Task: estimate the DD-r²SCANH with spin-orbit coupling result for tetragonal CdTl4I6 in P4/mnc (structure relaxed with r2SCAN+rVV10).
Answer: theoretical lowest direct bandgap 2.73 eV
Measurements on CdTl4I6 (P4/mnc) find a band gap of 2.8 eV (direct).

Q: What does HSE06 with spin–orbit coupling give for monoclinic TiY4O4Se4 in C2/m?
A: The intrinsic thermopower at 600 K with a scattering rate proportional to the density of states is -202 μV K⁻¹ and the intrinsic thermopower at 900 K with a scattering rate proportional to the density of states is -393 μV K⁻¹.